Simulation summary

rubidium barium palladium fluoride (RbBaPdF6) (space group Imma, orthorhombic) by DFT-r2SCAN → nearest neighbours (Pd–F) 1.96 Å, nearest neighbours (Ba–F) 2.53 Å, nearest neighbours (Rb–F) 2.78 Å
C12H18Cl4N2 (space group P-1, triclinic) by r2SCAN+rVV10 → nearest neighbours (H–N) 1.04 Å, nearest neighbours (C–H) 1.08 Å, nearest neighbours (C–C) 1.39 Å, nearest neighbours (C–N) 1.46 Å, nearest neighbours (C–Cl) 1.76 Å, nearest neighbours (H–Cl) 2.06 Å
barium ruthenium oxide (Ba4Ru3O10) (space group Cmce, orthorhombic) by DFT-r2SCAN → nearest neighbours (Ru–O) 1.91 Å, nearest neighbours (Ba–O) 2.61 Å
Y3SeBr7 (space group P3m1) by r2SCAN+rVV10 → nearest neighbours (Y–Se) 2.75 Å, nearest neighbours (Y–Br) 2.80 Å
intermetallic NbMnRh6 (space group P4/mmm, tetragonal) by DFT-r2SCAN → nearest neighbours (Rh–Rh) 2.70 Å, nearest neighbours (Mn–Rh) 2.71 Å, nearest neighbours (Nb–Rh) 2.72 Å
Rb3ZnSn4 (space group Pmmn) by DFT-r2SCAN → nearest neighbours (Zn–Sn) 2.73 Å, nearest neighbours (Rb–Zn) 3.64 Å, nearest neighbours (Rb–Sn) 3.68 Å
potassium lithium zirconium chloride (KLiZrCl6) (space group P-31c, trigonal) by r2SCAN+rVV10 → nearest neighbours (Zr–Cl) 2.48 Å, nearest neighbours (Li–Cl) 2.55 Å, nearest neighbours (K–Cl) 3.08 Å
Rb5(HF2)F4·2H2O (space group Pccn, orthorhombic) by DFT-r2SCAN → nearest neighbours (O–H) 0.99 Å, nearest neighbours (H–F) 1.14 Å, nearest neighbours (Rb–F) 2.73 Å
intermetallic Zr3CoZn (space group C2/m, monoclinic) by DFT-r2SCAN → nearest neighbours (Co–Co) 2.44 Å, nearest neighbours (Zn–Zn) 2.45 Å, nearest neighbours (Zr–Co) 2.46 Å
CaSb3O4Br3 (space group I4mm, tetragonal) by r2SCAN+rVV10 → nearest neighbours (Sb–O) 2.10 Å, nearest neighbours (Ca–O) 2.35 Å, nearest neighbours (Ca–Br) 3.06 Å, nearest neighbours (Sb–Br) 3.06 Å
indium uranium bromide (InUBr6) (space group R-3, rhombohedral) by r2SCAN+U → nearest neighbours (U–Br) 2.70 Å, nearest neighbours (In–Br) 3.23 Å
rubidium iron fluoride (RbFeF3) (space group Cmmm, orthorhombic) by r2SCAN+U → nearest neighbours (Fe–F) 2.07 Å, nearest neighbours (Rb–F) 2.88 Å
lanthanum palladium antimonide (LaPdSb) (space group P63mc, hexagonal) by r2SCAN+rVV10 → nearest neighbours (Pd–Sb) 2.67 Å, nearest neighbours (La–Pd) 3.25 Å
intermetallic In2GaBi (space group P21/m, monoclinic) by r2SCAN+rVV10 → nearest neighbours (In–Ga) 2.78 Å, nearest neighbours (Ga–Bi) 2.86 Å
cesium thorium chloride (Cs2ThCl6) (space group P-3m1, trigonal) by r2SCAN+rVV10 → nearest neighbours (Th–Cl) 2.68 Å, nearest neighbours (Cs–Cl) 3.62 Å
inverse spinel NiMn2O4 (space group Imma, orthorhombic) by r2SCAN+U → nearest neighbours (Mn–O) 1.90 Å, nearest neighbours (Ni–O) 2.03 Å
europium iridium phosphide (EuIr2P2) (space group P3221, trigonal) by DFT-r2SCAN → nearest neighbours (Ir–P) 2.25 Å, nearest neighbours (Eu–P) 3.05 Å
barium protactinium oxide (Ba2PaO4) (space group Pbam, orthorhombic) by DFT-r2SCAN → nearest neighbours (Pa–O) 2.13 Å, nearest neighbours (Ba–O) 2.73 Å
intermetallic Sr3RhSn2 (space group Pnma, orthorhombic) by DFT-r2SCAN → nearest neighbours (Rh–Sn) 2.68 Å, nearest neighbours (Sr–Rh) 3.12 Å, nearest neighbours (Sr–Sn) 3.26 Å
Mn2Fe(PO4)3 (space group C2/c) by r2SCAN+U → nearest neighbours (P–O) 1.49 Å, nearest neighbours (Mn–O) 1.87 Å, nearest neighbours (Fe–O) 1.97 Å
barium cerium plutonium oxide (Ba2CePuO6) (space group P21/c, monoclinic) by r2SCAN+U → nearest neighbours (Pu–O) 2.23 Å, nearest neighbours (Ce–O) 2.25 Å, nearest neighbours (Ba–O) 2.70 Å
barium nickel plutonium nitride (BaNiPu2N4) (space group Cmcm, orthorhombic) by DFT-r2SCAN → nearest neighbours (Ni–N) 1.93 Å, nearest neighbours (Pu–N) 2.27 Å, nearest neighbours (Ba–N) 2.84 Å
lanthanum copper oxide (La2CuO4) (space group Cmce, orthorhombic) by DFT-r2SCAN → nearest neighbours (Cu–O) 1.91 Å, nearest neighbours (La–O) 2.33 Å
intermetallic Ba5Sr5Ca2 (space group C2/m, monoclinic) by DFT-r2SCAN → nearest neighbours (Sr–Ca) 4.14 Å, nearest neighbours (Ba–Sr) 4.15 Å, nearest neighbours (Ba–Ba) 4.17 Å
intermetallic MgPd5Pt6 (space group Immm, orthorhombic) by DFT-r2SCAN → nearest neighbours (Mg–Pd) 2.73 Å, nearest neighbours (Pd–Pt) 2.75 Å, nearest neighbours (Pd–Pd) 2.76 Å, nearest neighbours (Pt–Pt) 2.76 Å
intermetallic FeRuRhSn (space group F-43m, cubic) by DFT-r2SCAN → nearest neighbours (Fe–Rh) 2.69 Å, nearest neighbours (Fe–Ru) 2.69 Å, nearest neighbours (Ru–Sn) 2.69 Å
Ba2CaCu2ZnO6 (space group P4/mmm) by r2SCAN+U → nearest neighbours (Zn–O) 1.74 Å, nearest neighbours (Cu–O) 1.94 Å, nearest neighbours (Ca–O) 2.48 Å, nearest neighbours (Ba–O) 2.71 Å
intermetallic LaYCo2 (space group Amm2, orthorhombic) by DFT-r2SCAN → nearest neighbours (Co–Co) 2.25 Å, nearest neighbours (Y–Co) 2.84 Å, nearest neighbours (La–Co) 3.07 Å
Y5ScN6 (space group C2/m) by DFT-r2SCAN → nearest neighbours (Sc–N) 2.36 Å, nearest neighbours (Y–N) 2.40 Å
niobium nickel silicide (Nb2NiSi2) (space group C2/m, monoclinic) by DFT-r2SCAN → nearest neighbours (Ni–Si) 2.21 Å, nearest neighbours (Nb–Si) 2.61 Å
BaGa12Ge4 (space group Im-3) by DFT-r2SCAN → nearest neighbours (Ga–Ga) 2.51 Å, nearest neighbours (Ga–Ge) 2.61 Å, nearest neighbours (Ba–Ga) 3.47 Å
wurtzite-derived Zn3MoN4 by DFT-r2SCAN → nearest neighbours (Mo–N) 1.85 Å, nearest neighbours (Zn–N) 2.02 Å